DFT results

DFT (r2SCAN) gives tetragonal Mg4NiIn in P4/mmm an elastic shear modulus of 22 GPa and a Young's modulus E of 59 GPa.
r2SCAN+U gives monoclinic Na2CoGeO4 in Pc an elastic shear modulus of 27 GPa and a Young's modulus E of 73 GPa.
DFT (r2SCAN) predicts that MgPt in P63/mmc has an elastic shear modulus of 33 GPa and a Young's modulus E of 88 GPa.
DFT (r2SCAN) gives cubic Ti3NbFe8Sn4 in Pm-3m an elastic shear modulus of 80 GPa and a Young's modulus E of 202 GPa.
DFT (r2SCAN) gives Sm6MoO12 in R-3 an elastic shear modulus of 65 GPa and a Young's modulus E of 171 GPa.
r2SCAN+rVV10 gives BiO2 in C2/c an elastic shear modulus of 52 GPa and a Young's modulus E of 132 GPa.
DFT (r2SCAN) predicts that cubic Ti3TaC4 in Pm-3m has an elastic shear modulus of 217 GPa and a Young's modulus E of 520 GPa.
DFT (r2SCAN) predicts that WC-type vanadium(III) nitride has an elastic shear modulus of 279 GPa and a Young's modulus E of 664 GPa. In experiments on VN (NaCl type, Fm-3m), the shear modulus is 142 GPa. In experiments on VN (cubic, Fm-3m), the Young's modulus is 380 GPa (298 K).
DFT (r2SCAN) predicts that Sc6SbP3S2 in C2/m has an elastic shear modulus of 63.7 GPa, a Young's modulus E of 156 GPa, a lateral contraction ratio ν of 0.22, a crystal density of 3.88 g/cm³, a hydrostatic bulk modulus of 94.2 GPa and a universal anisotropy factor AU of 0.36.
DFT (r2SCAN) gives cubic Ca3AlN in Pm-3m an elastic shear modulus of 39.5 GPa, a Young's modulus E of 95.1 GPa, a lateral contraction ratio ν of 0.21, a crystal density of 2.28 g/cm³, a hydrostatic bulk modulus of 53.8 GPa and a universal anisotropy factor AU of 0.09.
DFT (r2SCAN) gives monoclinic La2Ag3Zn in Cm an elastic shear modulus of 17.1 GPa, a Young's modulus E of 46.7 GPa, a lateral contraction ratio ν of 0.37, a crystal density of 7.74 g/cm³, a hydrostatic bulk modulus of 55.8 GPa and a universal anisotropy factor AU of 0.27.
r2SCAN+rVV10 predicts that monoclinic HgAu3I3 in C2/m has an elastic shear modulus of 6 GPa and a Young's modulus E of 16 GPa.